{"compound": "Mo2HfO8", "space_group": "P-3m1", "method": "HSE06+D3", "calculated density [g cm⁻³]": 4.610, "average distance from each atom to its closest neighbor [Å]": 1.769, "lattice constant a [Å]": 5.825, "unit cell dimension c [Å]": 6.111, "average distance between Mo and its 4 nearest neighbours [Å]": 1.754}